First-principles data

formula; space group; system; theory; remark; result; observed
rhombohedral Ni3C (11-23)/orthorhombic FeAs2 (010); -; -; r²SCAN+rVV10; this method failed a lab check: work of separation; work of separation 2.45 J/m²; -
monoclinic BaO5PuZn; C2/c; -; r²SCAN shifted to the HSE06 gap; -; "refractive index in the long-wavelength limit 2.13; ε_∞ 4.53; n(589 nm) 2.29; long-wavelength birefringence 0.056; 589 nm birefringence 0.245; energy at which direct absorption first reaches 1 per micrometre 2.47 eV"; -
rhombohedral Np3PuRb4Se8; R-3m; -; r²SCAN+rVV10; -; "average QTAIM charge of Rb 0.79 e; average QTAIM charge of Np 1.80 e; average QTAIM charge of Pu 1.73 e; average QTAIM charge of Se -1.29 e"; -
tetragonal GaOSc2Zr; P4/mmm; -; DFT-r2SCAN; -; "Sc 3d orbital occupancy per atom 1.8; centroid of the occupied Sc 3d PDOS (E_F = 0) -2.28 eV; Zr 4d orbital occupancy per atom 3.1; centroid of the occupied Zr 4d PDOS (E_F = 0) -2.03 eV; Ga 4s orbital occupancy per atom 1.2; centroid of the occupied Ga 4s PDOS (E_F = 0) -6.95 eV"; -
triclinic CrLi4O12SbW2; P1; -; r²SCAN+U; -; mean atomic spin moment of chromium including its induced spin density 3 μB; -
tetragonal Ga5In8Sn; I-4; -; DFT-r2SCAN; -; DOS at the Fermi level 0.42 per eV per atom; -
monoclinic P2STe3Y6; C2/m; -; r²SCAN+rVV10; -; "elastic modulus c44 81.3 GPa; elastic modulus c55 45.7 GPa; elastic modulus c66 37.1 GPa; elastic modulus c15 19.3 GPa; elastic modulus c25 -12.4 GPa; elastic modulus c35 -10.0 GPa"; -
rhombohedral Sb2SiTe4; R-3m; -; r²SCAN+rVV10; -; "⟨V_Bader⟩(Sb) 25.7 Å3; ⟨V_Bader⟩(Si) 18.7 Å3; ⟨V_Bader⟩(Te) 35.5 Å3"; -
tetragonal Mg3S4Sn; P4/mmm; -; DFT-PBEsol; -; mean atomic volume 19.3 A^3/atom; -
rhombohedral C2HfSi; R3m; ε_[0001] = +2.25%, uniaxial; DFT-r2SCAN; -; "lowest photon energy hν with α ≥ 10 μm⁻¹ 2.006 eV; reflectivity R(λ = 589 nm) 35.49 %; n(589 nm) 3.844; imaginary refractive index (589 nm) 0.609; n(193 nm) 2.676; imaginary refractive index (193 nm) 2.067"; -
P63/m Si3N4(11-20) on P63/mmc InGaO3(0001); -; -; r²SCAN+rVV10 with HSE06 band edges; -; "hole barrier from the film into the substrate -0.76 eV; electron barrier from the substrate into the film 1.74 eV"; -
cubic O3Sc2; Ia-3; -; DFT-HSE06; -; total (electronic + ionic) dielectric constant 14.7; static permittivity = 14.5
tetragonal As2ErNi4; P4_2/mnm; -; DFT-r2SCAN; -; "G 69.6 GPa; modulus of elasticity 183 GPa; Poisson ratio 0.31; density 9.57 g/cm³; bulk modulus 164 GPa; A^U 0.21"; -
CaNbO3; Pnma; -; DFT-r2SCAN; -; "root-mean-square Fermi speed ⟨v_F²⟩^(1/2) 4.89 10⁵ m/s; plasma energy along the a direction 3.88 eV; ω_p,b 4.23 eV; c-axis plasma frequency 4.03 eV"; -
orthorhombic AtO2Ta; Cmcm; -; r²SCAN+rVV10; -; mean atomic volume 19.7 A^3/atom; -
Rh4Zn2GaGe; P4/mmm; -; DFT-r2SCAN; -; "⟨V_Bader⟩(Rh) 15.9 Å3; ⟨V_Bader⟩(Zn) 10.1 Å3; ⟨V_Bader⟩(Ga) 11.0 Å3; ⟨V_Bader⟩(Ge) 12.2 Å3"; -